{"formula": "Ba2CeYO5", "sg": "#36", "xc": "r²SCAN+U", "field gradient Vzz (Y) [×10²¹ V/m²]": 10.5, "field gradient's asymmetry (Y)": 0.11}